DFT results

Sn4Ti8ON3 [P-3m1, No. 164] / r2SCAN meta-GGA (remark: metallic, and in good metals electrons carry most of the heat) / Pugh ratio (K/G) 2.11 / longitudinal speed of sound 5.80 km s⁻¹ / transverse acoustic velocity 3.13 km s⁻¹ / mean acoustic wave velocity 3.49 km s⁻¹ / Debye temperature T_D 426 K / minimum lattice thermal conductivity 1.1 W/m-K
InLuK2O4 [P2/m, No. 10] / r2SCAN+D3(BJ) / min. optical phonon freq. at Γ (imag. as negative) 105.4 cm⁻¹ / mean clamped-ion dielectric constant 3.530 / directionally averaged long-wavelength refractive index 1.879
Mg3Si2 [C2/c, No. 15] / r2SCAN meta-GGA / absorptive part ε_2 of the interband dielectric function averaged from 800 to 2500 nm 19
beta-Ga2O3, point defect Cl_O, Wyck. 4i, x/a = 0.16, y/b = 0, z/c = 0.61 / r2SCAN with HSE06 band edges (remark: further charges may be stable) / (0/1+) charge transition level below the CBM 0.03 eV
γ-Si3N4 [Fd-3m, No. 227], point defect Cr_Si, Wyckoff site 8a, x = 0.12, y = 0.12, z = 0.12 / r2SCAN with HSE06 band edges / no. of unpaired electrons for defect charge +2 0.00 / no. of unpaired electrons for defect charge +1 1 / no. of unpaired electrons for defect charge 0 2 / no. of unpaired electrons for defect charge -1 3 / no. of unpaired electrons for defect charge -2 4
Sc6BiS4 [Cmcm, No. 63] / r2SCAN meta-GGA / bulk elastic modulus 91 GPa
Na3LiI4 [Cmmm] / r2SCAN shifted to the HSE06 gap + spin-orbit coupling / energy at which direct absorption first reaches 1 per micrometre 4.55 eV / calculated optical absorption onset relative to E_g 0.03 eV / energy at which direct absorption first reaches 10 per micrometre 5.53 eV / direct-transition absorption coefficient α(589 nm) 0.00 per μm / ideal solar cell efficiency η (thickness L = 0.5 μm, direct absorption) 0.0 %
VOCl [Pmmn, No. 59] / r2SCAN+U+rVV10 / E_form -2.10 eV/atom; vs observed: formation enthalpy -144 kcal/mol (298 K)
RuNi3La2As4 [P-4m2, No. 115] / r2SCAN meta-GGA / mean energy of the filled ruthenium 4d states measured from the Fermi level -2.40 eV / per-atom electron population of the occupied As(4s) states 1.5 / mean energy of the filled arsenic 4s states measured from the Fermi level -11.77 eV / per-atom electron population of the occupied As(4p) states 3.6 / mean energy of the filled arsenic 4p states measured from the Fermi level -4.21 eV
Al2GaAs3 [I-4m2, No. 119], [001] axis strained uniaxially by -2% / DFT (PBEsol) / E(ε) − E(0) 2.070 meV atom⁻¹ / uniaxial stress (+ tensile, − compressive) -1.407 GPa
Cu3NbO4 [I-42m] / r2SCAN meta-GGA / interband part of Im ε(ω) at a photon energy of 3 eV 6.3 / interband part of Im ε(ω) at a photon energy of 5 eV 3.7
Zr5Te4(001) surface [I4/m, No. 87], 3.8 Å thick film / r2SCAN+SOC / VBM depth below vacuum 3.70 eV